DFT results

Q: What does r2SCAN+U+rVV10 give for MgMn₂Si₄O₁₂ (P1̄)?
A: The calculated band gap is 2.6 eV.

Task: estimate the HSE03 result for the (100) face of ordered Ga₀.₂Al₀.₈Sb (I4̄m2) (d_slab = 6.5 Å).
Answer: calculated band gap 0.4 eV
Experiment gives Ga0.2Al0.8Sb (alloy, F-43m) a band gap of 1.49 eV (300 K, cast ingot, p-type 8.6e17 to 2.8e18 cm-3, optical).